First-principles data

Formula & Symmetry & Theory & rms displacement of Bi along the a axis at 298 K [Å] & Bi rms displacement from equilibrium along b, ⟨u_b²⟩^(1/2), at 298 K [Å] & Bi c-axis RMS displacement at 298 K [Å] & rms displacement of Ga along the a axis at 298 K [Å] & Ga rms displacement from equilibrium along b, ⟨u_b²⟩^(1/2), at 298 K [Å] & Ga c-axis RMS displacement at 298 K [Å] \\
\hline
monoclinic BiGaCr$_2$S$_6$ & P2$_1$/m & r²SCAN & 0.105 & 0.094 & 0.138 & 0.113 & 0.085 & 0.087 \\